DFT results

At the r2SCAN meta-GGA level, rock-salt yttrium monoselenide in Fm3̄m, No. 225 shows a conventional cell volume (Z = 4) of 191.1 Å³.

According to PET-OMAD-S (machine-learned potential), WReO₆ in P4/mmm, No. 123 has a unit cell volume (8 atoms) of 107.9 Å³.